We ran DFT (PBEsol) on AlMnPdRu (F-43m) (fixed MnRuNiAl cell) and found that its ⟨d_NN⟩ is 2.526 Å and its mean distance between the palladium site and the 8 closest atoms is 2.526 Å. We ran r2SCAN meta-GGA on PbPd5Sn (P4/mmm) (+1% strain along [001], no Poisson relaxation) and found that its ⟨d_NN⟩ is 2.794 Å, its min. Pb–1NN distance is 2.788 Å and its distance from Pb to its farthest first-shell neighbor is 2.788 Å. When a (001)-oriented RhTi3 surface (Cmcm) (13.1 Å thick) is calculated with r2SCAN meta-GGA, the ⟨d_NN⟩ is 2.605 Å, the slab thickness between the outermost nuclei is 10.89 Å and the shortest interatomic distance d_min is 2.494 Å. When a (010)-oriented C6Nb2Ta3V surface (C2/m) (4.7 Å thick) is calculated with r2SCAN meta-GGA, the ⟨d_NN⟩ is 2.145 Å, the slab thickness between the outermost nuclei is 3.107 Å and the shortest interatomic distance d_min is 2.100 Å. When the (010) surface of Hg3Zn2SeTe4 (Imm2) (4.4 Å film) is calculated with HSE06 hybrid DFT, the ⟨d_NN⟩ is 2.620 Å, the slab thickness between the outermost nuclei is 2.989 Å and the shortest interatomic distance d_min is 2.515 Å. We ran r²SCAN+rVV10 on AuTlCl4 (C2/m) (on the lattice of AuTlBr4) and found that its ⟨d_NN⟩ is 2.473 Å and its average Cl-site bond length (first coordination sphere) is 2.305 Å. We ran r2SCAN meta-GGA on O6Si2Sn (C222) (fixed Si2GeO6 cell) and found that its ⟨d_NN⟩ is 1.625 Å and its mean distance between the tin site and the 4 closest atoms is 1.913 Å. When the (010) surface of K2Ti2O5 (C2/m) (3.8 Å film) is calculated with HSE06 hybrid DFT, the ⟨d_NN⟩ is 1.918 Å, the slab thickness between the outermost nuclei is 3.156 Å and the shortest interatomic distance d_min is 1.685 Å.